{"compound": "hcp magnesium", "space_group": "P6₃/mmc, no. 194", "method": "MACE-MPA-0 (machine-learned potential)", "volume of the conventional unit cell [Å³]": 45.51, "number of atoms in the cell": 2}
{"compound": "PtNi₁₄Ge", "space_group": "Amm2, no. 38", "method": "DFT (r2SCAN)", "volume of the conventional unit cell (Z = 2) [Å³]": 355.2}